{"compound": "Co3Pt", "space_group": "I4/mmm", "method": "r²SCAN", "ρ [g cm⁻³]": 12.72, "E_hull (compound itself excluded from the hull) [meV per atom]": 40, "atomization energy per atom [eV/atom]": 5.04, "density of states at the Fermi level [per eV per atom]": 0.71}
{"compound": "PaPd2In", "space_group": "P6_3/mmc", "method": "r²SCAN", "ρ [g cm⁻³]": 11.41, "E_hull (compound itself excluded from the hull) [meV per atom]": 27, "atomization energy per atom [eV/atom]": 4.83, "density of states at the Fermi level [per eV per atom]": 1.10}
{"compound": "scandium orthotantalate (ScTaO4)", "space_group": "I-4m2", "method": "r²SCAN", "ρ [g cm⁻³]": 6.10, "atomization energy per atom [eV/atom]": 7.34}
{"compound": "Sr2HfReO6", "space_group": "P2_1/c", "method": "r²SCAN", "ρ [g cm⁻³]": 8.09, "E_hull (compound itself excluded from the hull) [meV per atom]": 34}
{"compound": "Cs2HfSeS2", "space_group": "Cmcm", "method": "r²SCAN", "ρ [g cm⁻³]": 4.69, "atomization energy per atom [eV/atom]": 4.44}
{"compound": "PtSeCl", "space_group": "C2/m", "method": "r2SCAN+rVV10", "ρ [g cm⁻³]": 7.27, "E_hull (compound itself excluded from the hull) [meV per atom]": 73, "atomization energy per atom [eV/atom]": 3.85}
{"compound": "CaGaAl", "space_group": "P-6m2", "method": "r²SCAN", "ρ [g cm⁻³]": 3.32, "E_hull (compound itself excluded from the hull) [meV per atom]": 41, "atomization energy per atom [eV/atom]": 3.28, "density of states at the Fermi level [per eV per atom]": 0.41}
{"compound": "LiFeAs", "space_group": "I-4m2", "method": "r²SCAN", "ρ [g cm⁻³]": 4.61, "E_hull (compound itself excluded from the hull) [meV per atom]": 203, "atomization energy per atom [eV/atom]": 3.33}
{"compound": "Ti2Tl2C", "space_group": "P6_3/mmc", "method": "r²SCAN", "ρ [g cm⁻³]": 9.72, "atomization energy per atom [eV/atom]": 4.69, "density of states at the Fermi level [per eV per atom]": 0.389}
{"compound": "Li2V(PO4)F2", "space_group": "Pc", "method": "r2SCAN+U", "ρ [g cm⁻³]": 3.14, "E_hull (compound itself excluded from the hull) [meV per atom]": 34}
{"compound": "Hf3Ni4Os3B2", "space_group": "R3m", "method": "r²SCAN", "ρ [g cm⁻³]": 14.08, "E_hull (compound itself excluded from the hull) [meV per atom]": 211, "atomization energy per atom [eV/atom]": 6.57, "density of states at the Fermi level [per eV per atom]": 0.70}
{"compound": "cesium lead trichloride (CsPbCl3)", "space_group": "Cmcm", "method": "r2SCAN+rVV10", "ρ [g cm⁻³]": 4.52, "E_hull (compound itself excluded from the hull) [meV per atom]": 13, "atomization energy per atom [eV/atom]": 3.39, "lab value": "CsPbCl3 (cubic perovskite, Pm-3m): density = 4.168 g/cm³ (323 K, X-ray density)"}
{"compound": "BaIr4B4", "space_group": "P4_2/n", "method": "GGA-PBE", "ρ [g cm⁻³]": 12.89, "E_hull (compound itself excluded from the hull) [meV per atom]": -12, "atomization energy per atom [eV/atom]": 6.64, "density of states at the Fermi level [per eV per atom]": 0.52}
{"compound": "Ba2PdCd", "space_group": "Amm2", "method": "GGA-PBE", "ρ [g cm⁻³]": 5.60, "E_hull (compound itself excluded from the hull) [meV per atom]": 22, "atomization energy per atom [eV/atom]": 2.49, "density of states at the Fermi level [per eV per atom]": 0.78}
{"compound": "YNiH3", "space_group": "Pm-3m", "method": "r²SCAN", "ρ [g cm⁻³]": 5.80, "E_hull (compound itself excluded from the hull) [meV per atom]": 77, "atomization energy per atom [eV/atom]": 3.65, "density of states at the Fermi level [per eV per atom]": 0.16}
{"compound": "VMoRe2", "space_group": "Fm-3m", "system": "spin polarization neglected", "method": "r²SCAN", "ρ [g cm⁻³]": 14.82, "atomization energy per atom [eV/atom]": 6.53, "density of states at the Fermi level [per eV per atom]": 0.88}
{"compound": "K2Pt4B", "space_group": "I4/mmm", "method": "r²SCAN", "ρ [g cm⁻³]": 8.92, "atomization energy per atom [eV/atom]": 4.65, "density of states at the Fermi level [per eV per atom]": 0.26}
{"compound": "GaB2F7", "space_group": "C2", "method": "r2SCAN+rVV10", "ρ [g cm⁻³]": 2.70, "E_hull (compound itself excluded from the hull) [meV per atom]": 27, "atomization energy per atom [eV/atom]": 4.96}
{"compound": "Na3PO2S2", "space_group": "Cm", "method": "r2SCAN+rVV10", "ρ [g cm⁻³]": 2.28, "atomization energy per atom [eV/atom]": 4.07}
{"compound": "double perovskite Cs2AgInF6", "space_group": "Fm-3m", "method": "r²SCAN", "ρ [g cm⁻³]": 5.39, "E_hull (compound itself excluded from the hull) [meV per atom]": -24, "atomization energy per atom [eV/atom]": 3.83}
{"compound": "LuBr2F", "space_group": "P6_3/mmc", "method": "r2SCAN+rVV10", "ρ [g cm⁻³]": 6.43, "E_hull (compound itself excluded from the hull) [meV per atom]": 33, "atomization energy per atom [eV/atom]": 4.94}
{"compound": "NaAgCrF6", "space_group": "C2/c", "method": "r2SCAN+U", "ρ [g cm⁻³]": 4.22, "density of states at the Fermi level [per eV per atom]": 0.178}
{"compound": "IO3", "space_group": "P-1", "method": "r2SCAN+rVV10", "ρ [g cm⁻³]": 5.42, "E_hull (compound itself excluded from the hull) [meV per atom]": 112, "atomization energy per atom [eV/atom]": 2.65}
{"compound": "Cu2AuNbSe4", "space_group": "P-42m", "method": "r²SCAN", "ρ [g cm⁻³]": 6.27, "E_hull (compound itself excluded from the hull) [meV per atom]": 12, "atomization energy per atom [eV/atom]": 4.01}
{"compound": "Pb2ZnF6", "space_group": "Fm-3m", "method": "r²SCAN", "ρ [g cm⁻³]": 8.09, "E_hull (compound itself excluded from the hull) [meV per atom]": 143, "atomization energy per atom [eV/atom]": 3.81}
{"compound": "Cs3ScBr6", "space_group": "Fm-3m", "method": "r2SCAN+rVV10", "ρ [g cm⁻³]": 3.65, "E_hull (compound itself excluded from the hull) [meV per atom]": 76, "atomization energy per atom [eV/atom]": 3.54}
{"compound": "CsBaPt4", "space_group": "F-43m", "method": "GGA-PBE", "ρ [g cm⁻³]": 13.28, "E_hull (compound itself excluded from the hull) [meV per atom]": 77, "atomization energy per atom [eV/atom]": 4.51, "density of states at the Fermi level [per eV per atom]": 0.34}
{"compound": "Zn2FeTaO6", "space_group": "R3", "method": "r²SCAN", "ρ [g cm⁻³]": 7.23, "E_hull (compound itself excluded from the hull) [meV per atom]": 46, "atomization energy per atom [eV/atom]": 5.39}
{"compound": "Rb2FeO3", "space_group": "Cmcm", "method": "r2SCAN+U", "ρ [g cm⁻³]": 3.79, "E_hull (compound itself excluded from the hull) [meV per atom]": 40}
{"compound": "copper(I) antimonide (Cu3Sb)", "space_group": "Fm-3m", "method": "r²SCAN", "ρ [g cm⁻³]": 8.84, "E_hull (compound itself excluded from the hull) [meV per atom]": 210, "atomization energy per atom [eV/atom]": 3.35, "density of states at the Fermi level [per eV per atom]": 0.26}
{"compound": "Ra3BiBO3", "space_group": "P-42_1m", "method": "r2SCAN+rVV10", "ρ [g cm⁻³]": 7.38, "E_hull (compound itself excluded from the hull) [meV per atom]": -17, "atomization energy per atom [eV/atom]": 5.17}
{"compound": "GdI3", "space_group": "R-3", "method": "r2SCAN+rVV10", "ρ [g cm⁻³]": 5.20, "atomization energy per atom [eV/atom]": 3.76, "lab value": "GdI3 (R-3): density = 5.2 g/cm³ (single crystal, Ce-doped)"}